We ran MACE-MPA-0 (machine-learned potential) on SrMgS2O8 (P-3m1) and found that its lowest zone-center optical phonon frequency (negative if imaginary) is -69.82 cm-1.

When CsScS2 (P63/mmc) (-4.5% uniaxial strain along [1-100], other dimensions held) is calculated with hybrid DFT (HSE06), the lowest zone-center optical phonon frequency (negative if imaginary) is 49.43 cm-1.

When Zn4S2SeTe (#99) is calculated with PET-MAD-S 1.6 (machine-learned potential), the lowest zone-center optical phonon frequency (negative if imaginary) is -33.34 cm-1.

We ran PET-OMAD-S (machine-learned potential) on Ga2In4N3As3 (#156) and found that its lowest zone-center optical phonon frequency (negative if imaginary) is 23.50 cm-1.